We ran r2SCAN + spin-orbit coupling on n-type conduction in Ga2Se4Te (I4/m, tetragonal) and found that its highest power factor over relaxation time (with a coefficient of at least 100 microvolt per K, 300 K) is 18 ×10¹⁰ W/(m K² s). When n-type conduction in CH4CsN3 (Pnma, orthorhombic) is calculated with HSE06 + spin-orbit coupling, the highest power factor over relaxation time (300 K) is 32 ×10¹⁰ W/(m K² s), the highest power factor over relaxation time (600 K) is 49 ×10¹⁰ W/(m K² s) and the highest power factor over relaxation time (900 K) is 57 ×10¹⁰ W/(m K² s). We ran HSE06 + spin-orbit coupling on n-type conduction in La2O8Ti2Zn (P-4m2, tetragonal) and found that its highest power factor over relaxation time (300 K) is 9.2 ×10¹⁰ W/(m K² s), its highest power factor over relaxation time (600 K) is 18 ×10¹⁰ W/(m K² s) and its highest power factor over relaxation time (900 K) is 26 ×10¹⁰ W/(m K² s). We ran r2SCAN + spin-orbit coupling on n-type conduction in As2BaMgSr (Cmc21, orthorhombic) and found that its highest power factor over relaxation time (with a coefficient of at least 100 microvolt per K, 300 K) is 3.6 ×10¹⁰ W/(m K² s), its highest power factor over relaxation time (with a coefficient of at least 100 microvolt per K, 600 K) is 10 ×10¹⁰ W/(m K² s) and its highest power factor over relaxation time (with a coefficient of at least 100 microvolt per K, 900 K) is 24 ×10¹⁰ W/(m K² s). When mobile holes (h⁺) in Br8Hg2PdRb2 (C2/m, monoclinic) is calculated with r2SCAN + spin-orbit coupling (remark: The undoped crystal's own electrons and holes change the coefficient by 10 μV/K or more up to 10¹⁸ per cm³ at 900 K, and the second set's often at heavier doping and lower temperature too. Those values hang on the gap, and on giving electrons and holes the same relaxation time. r2SCAN usually makes a gap too narrow; The holes are so heavy that they may hop rather than move in bands, which the calculation assumes), the highest power factor over relaxation time (300 K) is 3.0 ×10¹⁰ W/(m K² s), the highest power factor over relaxation time (600 K) is 2.0 ×10¹⁰ W/(m K² s) and the highest power factor over relaxation time (900 K) is 1.6 ×10¹⁰ W/(m K² s). When n-type conduction in orthorhombic NaO3Ta (Pnma, orthorhombic) is calculated with HSE06 + spin-orbit coupling, the highest power factor over relaxation time (300 K) is 22 ×10¹⁰ W/(m K² s), the highest power factor over relaxation time (600 K) is 60 ×10¹⁰ W/(m K² s) and the highest power factor over relaxation time (900 K) is 97 ×10¹⁰ W/(m K² s). When n-type conduction in B2F2O3Pb (P31m, trigonal) is calculated with HSE06 + spin-orbit coupling, the highest power factor over relaxation time (300 K) is 15 ×10¹⁰ W/(m K² s), the highest power factor over relaxation time (600 K) is 28 ×10¹⁰ W/(m K² s) and the highest power factor over relaxation time (900 K) is 30 ×10¹⁰ W/(m K² s). We ran r2SCAN + spin-orbit coupling on mobile holes (h⁺) in wurtzite MgTe and found that its highest power factor over relaxation time (300 K) is 7.5 ×10¹⁰ W/(m K² s), its highest power factor over relaxation time (600 K) is 20 ×10¹⁰ W/(m K² s) and its highest power factor over relaxation time (900 K) is 35 ×10¹⁰ W/(m K² s). When mobile holes (h⁺) in Ba2O5Y2 (P4/mmm, tetragonal) is calculated with r2SCAN + spin-orbit coupling, the highest power factor over relaxation time (with a coefficient of at least 100 microvolt per K, 300 K) is 6.9 ×10¹⁰ W/(m K² s). We ran r2SCAN + spin-orbit coupling on mobile holes (h⁺) in C7Y4 (P21/c, monoclinic) (remark: The undoped crystal's own electrons and holes change the coefficient by 10 μV/K or more up to 10¹⁹ per cm³ at 900 K, and the second set's often at heavier doping and lower temperature too. Those values hang on the gap, and on giving electrons and holes the same relaxation time. r2SCAN usually makes a gap too narrow. HSE06 gives these bands a gap of 1.19 eV) and found that its highest power factor over relaxation time (300 K) is 6.7 ×10¹⁰ W/(m K² s). We ran r2SCAN + spin-orbit coupling on electrons in BaLaAgTe2S (Cmcm) and found that its highest power factor over relaxation time (300 K) is 3.3 ×10¹⁰ W/(m K² s), its highest power factor over relaxation time (600 K) is 9.1 ×10¹⁰ W/(m K² s) and its highest power factor over relaxation time (900 K) is 16 ×10¹⁰ W/(m K² s). We ran HSE06 + spin-orbit coupling on holes in AgAuO2 (P21/c) and found that its highest power factor over relaxation time (300 K) is 14 ×10¹⁰ W/(m K² s), its highest power factor over relaxation time (600 K) is 40 ×10¹⁰ W/(m K² s) and its highest power factor over relaxation time (900 K) is 60 ×10¹⁰ W/(m K² s). When mobile holes (h⁺) in Ba3CrO6 (Cmc21, orthorhombic) is calculated with r2SCAN + spin-orbit coupling (remark: The undoped crystal's own electrons and holes change the coefficient by 10 μV/K or more up to 10¹⁸ per cm³ at 600 K and up to 10¹⁹ at 900 K, and the second set's often at heavier doping and lower temperature too. Those values hang on the gap, and on giving electrons and holes the same relaxation time. r2SCAN usually makes a gap too narrow. HSE06 gives these bands a gap of 1.86 eV), the highest power factor over relaxation time (300 K) is 10 ×10¹⁰ W/(m K² s), the highest power factor over relaxation time (600 K) is 12 ×10¹⁰ W/(m K² s) and the highest power factor over relaxation time (900 K) is 13 ×10¹⁰ W/(m K² s). We ran HSE06 + spin-orbit coupling on holes in Ge2As2Te5 (P-3m1) and found that its highest power factor over relaxation time (300 K) is 34 ×10¹⁰ W/(m K² s), its highest power factor over relaxation time (600 K) is 68 ×10¹⁰ W/(m K² s) and its highest power factor over relaxation time (900 K) is 85 ×10¹⁰ W/(m K² s). We ran r2SCAN + spin-orbit coupling on n-type conduction in Bi3SbSe6 (P21/m, monoclinic) (remark: The undoped crystal's own electrons and holes change the coefficient by 10 μV/K or more up to 10¹⁸ per cm³ at 600 K and up to 10¹⁹ at 900 K, and the second set's often at heavier doping and lower temperature too. Those values hang on the gap, and on giving electrons and holes the same relaxation time. r2SCAN usually makes a gap too narrow. HSE06 gives these bands a gap of 0.86 eV) and found that its highest power factor over relaxation time (300 K) is 6.0 ×10¹⁰ W/(m K² s), its highest power factor over relaxation time (600 K) is 10 ×10¹⁰ W/(m K² s) and its highest power factor over relaxation time (900 K) is 14 ×10¹⁰ W/(m K² s). When mobile holes (h⁺) in GeHfTe (P4/nmm, tetragonal) is calculated with r2SCAN + spin-orbit coupling (remark: The undoped crystal's own electrons and holes change the coefficient by 10 μV/K or more up to 10²¹ per cm³ at 300 K, up to 10²¹ at 600 K and up to 10²¹ at 900 K, and the second set's often at heavier doping and lower temperature too. Those values, of which some even have their sign reversed, hang on the overlap, and on giving electrons and holes the same relaxation time. r2SCAN can close a real gap. HSE06 gives these bands no gap), the highest power factor over relaxation time (900 K) is 1.9 ×10¹⁰ W/(m K² s).